Task: estimate the a thermal average over PBEsol's bands (fitted to HSE06's) result for 2H-S2W (P63/mmc, hexagonal) (carriers: both).
Answer: hole conductivity effective mass (HSE06 bands) 0.639 m_e